According to HSE06 + spin-orbit coupling, mobile electrons in ordered Mg₀.₅Cd₀.₅Te in R3m, no. 160 has a Seebeck coefficient (1e+18 cm⁻³ doping, 600 K) of -336 μV/K, a Seebeck coefficient (1e+19 cm⁻³ doping, 600 K) of -156 μV/K and a Seebeck coefficient (1e+20 cm⁻³ doping, 600 K) of -48 μV/K.
According to r²SCAN, Au₃Pd₃Y in R-3, no. 148 has an interband ε_2 at 3 eV of 12 and an interband ε_2 at 5 eV of 7.1.
According to r²SCAN, InGa5Sb3Bi2As in Pmm2 has a density of 6.140 g/cm^3, an avg. NN distance r_NN of 2.626 Å, a length of lattice vector a of 4.379 Å, a b-axis length of 13.18 Å, a c lattice constant of 6.191 Å and an average distance from As to its 4 nearest neighbors of 2.527 Å.
According to r²SCAN, Rb₅(HF₂)F₄·2H₂O in Pccn, no. 56 has a ΔE_f of -2.18 eV atom⁻¹.
According to r²SCAN, Au₂Ge₄Pd in P2/m, no. 10 has a ρλ product along the least favorable axis of 22.9 ×10⁻¹⁶ Ω m².
According to r2SCAN+U+rVV10, Ga₂I₈Mn in C2/m, no. 12 has an energy above hull (E_hull) of 6 meV/atom, a density of 4.68 g/cm^3 and a formation energy per atom including spin-orbit coupling of -0.607 eV atom⁻¹.
According to r2SCAN+U, FOV in Pnma, no. 62 has a Curie temperature (Tc) of 63 K, a molecular-field ordering temperature of 87 K, a paramagnetic Curie temperature θ_p of 87 K, a magnon bandwidth W of 44 meV, a spin-wave stiffness constant D of 37 meV Å² and an exchange stiffness coefficient of 1.0 pJ/m. In experiments on FOV (rutile, P42/mnm), the Curie-Weiss temperature is -10 K.
According to MS1, CaPt₂Zr₂ in I4/mmm, no. 139 has a ΔE_f of -0.90 eV atom⁻¹.
According to r²SCAN, CeNbO4I in C2/m has a density of electronic states at ε_F of 0.65 per eV per atom.
According to Meep, on r2SCAN with the gap of HSE06, β-Mg₂Si has a polarization extinction ratio (PER) of the wire grid at 193 nm of 6.5 dB and a WGP transmittance at 193 nm of 27 %.
At the r²SCAN level, F₁₂K₂Sc₃Tl in R-3m, no. 166 shows an energy above hull (E_hull) of 50 meV/atom, a crystal binding energy relative to isolated atoms of 5.19 eV atom⁻¹, a density of 3.33 g/cm^3 and a formation energy per atom including spin-orbit coupling of -3.709 eV atom⁻¹.
At the r2SCAN+U+rVV10 level, RbCdMnBr5 in C2/c shows a volume per atom of 32.9 Å³ per atom.